First-principles data

We ran DFT-r2SCAN on Sr₂Cu(PO₄)₂ in C2/m and found that its mean onsite force constant of the strontium atoms is 109 N/m, its mean onsite force constant of the copper atoms is 237 N/m, its mean onsite force constant of the phosphorus atoms is 1013 N/m and its mean onsite force constant of the oxygen atoms is 330 N/m.
We ran DFT-r2SCAN on Co₅GaAl₄ in P4/mmm and found that its Co 3d PDOS per atom integrated over occupied states is 8.1, its band center ε_3d − E_F of occupied Co states is -2.09 eV, its Ga 4s PDOS per atom integrated over occupied states is 1.0, its band center ε_4s − E_F of occupied Ga states is -7.98 eV, its Ga 4p PDOS per atom integrated over occupied states is 2.4 and its band center ε_4p − E_F of occupied Ga states is -4.76 eV.
When a Zn-site vacancy (VZn) in minrecordite (CaZn(CO₃)₂) (at the allowed chemical potentials that minimize its formation energy) is calculated with r2SCAN with HSE06 band edges (remark: further charges may be stable), the formation energy (E_F = E_g/2) is 0.51 eV.
We ran DFT-r2SCAN on Ti₃Pt₂CoAl₃ in P6̄2m and found that its lowest zone-center optical phonon frequency (negative if imaginary) is 99.17 cm-1.
When amorphous Zn₂₅.₉Sn₉.₉In₇.₃O₅₆.₈ is calculated with r2SCAN with HSE06's shift (remark: a learned potential made the glass), the index of refraction (n) for 633 nm light is 2.102.
When Rh₆Zn₃Al₂Ga in Cmmm is calculated with PET-OMat-S (machine-learned potential), the isotropic shear modulus μ (Hill approximation) is 87.84 GPa, the aggregate Young's modulus Y (VRH) is 225.9 GPa, the ν (Hill average) is 0.286, the isotropic aggregate V_P is 5.564 km s⁻¹, the transverse acoustic velocity v_T in polycrystalline form is 3.046 km s⁻¹ and the Debye temperature (elastic) is 422.6 K.
We ran DFT-r2SCAN on Li4FeH6 in Im-3m and found that its η_Q(H) is 0.00, its magnitude of C_Q(H) is 0.054 MHz and its highest H NQR frequency is 0.040 MHz.
When La₄Bi₂S₉(001) surface in Pnma (S-terminated, with Bi beneath, from the bulk band edges) is calculated with r2SCAN+rVV10, the surface electron affinity is 3.77 eV.